DFT results

Compound, Symmetry, Theory, Remark, Result
CaF2-type platinum dialuminide, -, GGA-PBE, -, unit cell volume 210.1 Å³; number of atoms in the cell 12
rhombohedral Ga4ZnAs4S, R3m, GGA-PBEsol, -, unit cell volume (hexagonal axes) 662.0 Å³; number of formula units Z 3
γ-CuTi, -, TM, -, unit cell volume (4 atoms) 55.82 Å³
monoclinic CdPtIr5La2, Cm, r²SCAN, -, unit cell volume (18 atoms) 350.9 Å³; volume per atom 19.49 Å³
hexagonal Lu2TeS, P63/mmc, GGA-PBEsol, -, unit cell volume (8 atoms) 176.3 Å³
Al2PAs, P-4m2, LDA, -, unit cell volume 85.56 Å³; number of formula units Z 1; volume per atom 21.39 Å³
rhombohedral SnMg, R-3m, PET-OMat-S (machine-learned potential), doubtful: it relaxed to a cell whose proportions differ from the given one's by over 8%, unit cell volume (hexagonal axes) 147.5 Å³; number of atoms in the cell 6
hexagonal barium vanadium trisulfide, P63/mmc, GGA-PBE, -, unit cell volume 223.5 Å³; number of formula units Z 2; volume per atom 22.35 Å³
BaSrPb, P21/m, r²SCAN+rVV10, -, unit cell volume (Z = 4) 494.8 Å³; volume per atom 41.23 Å³
GeSiO4, I-4, GGA-PBEsol, -, unit cell volume 184.6 Å³; number of atoms in the cell 12
Ba2MgSeO6, Fm-3m, r²SCAN, -, unit cell volume 505.9 Å³; number of formula units Z 4; volume per atom 12.65 Å³
trigonal Ag2Pt4Se3S3, P3m1, SOGGA, -, unit cell volume 222.8 Å³; number of formula units Z 1
monoclinic Zn7Cu4Sr3, C2/m, r²SCAN, -, unit cell volume 552.4 Å³; number of formula units Z 2
cubic In3Lu, Pm-3m, LDA, -, unit cell volume 88.66 Å³; number of formula units Z 1; volume per atom 22.16 Å³
rhombohedral Al4NiCo3, R3, GGA-PBE, -, unit cell volume (hexagonal axes) 292.4 Å³; number of formula units Z 3
triclinic C16H22Br6F2N2Sn, P-1, rev-vdW-DF2, -, unit cell volume 616.1 Å³; number of formula units Z 1; volume per atom 12.57 Å³
rhombohedral TaAu3Se3S, R3m, GGA-PBE, -, "unit cell volume (hexagonal axes, Z = 3) 681.9 Å³"
monoclinic RhFeSrAs2, C2, r²SCAN, -, unit cell volume (30 atoms) 571.5 Å³; volume per atom 19.05 Å³
alpha-ditantalum carbide, -, PET-OMat-S (machine-learned potential), -, unit cell volume 41.81 Å³; number of formula units Z 1
monoclinic Al4NiRu4Ge, Cm, PET-OMat-S (machine-learned potential), -, unit cell volume (Z = 2) 265.7 Å³; volume per atom 13.29 Å³
tetragonal ZrHfS4, P-4m2, PET-OMAD-S (machine-learned potential), -, unit cell volume 119.6 Å³; number of formula units Z 1
hexagonal Zr2CAs, P63/mmc, r²SCAN, -, unit cell volume (8 atoms) 132.0 Å³; volume per atom 16.50 Å³
hexagonal NbGaC2, P63mc, SevenNet-l3i5 (machine-learned potential), -, unit cell volume (Z = 2) 105.3 Å³
trigonal BiInS2, P3m1, GGA-PBE, -, unit cell volume (4 atoms) 154.0 Å³